Simulation summary

Rb2MnTe2 (space group Ibam, #72), (130) face by r2SCAN meta-GGA => E_surf 0.19 J/m²
Sc2GaS (space group Cmcm, #63), (101) face by r2SCAN+rVV10 => E_surf 1.13 J/m²
Hf3Si (space group Pm-3m), (110) surface, ending in half a plane of Hf over HfSi by r2SCAN meta-GGA => E_surf 1.97 J/m²
OsGe2 (space group C2/m, #12), (111) face by r2SCAN meta-GGA => E_surf 1.46 J/m²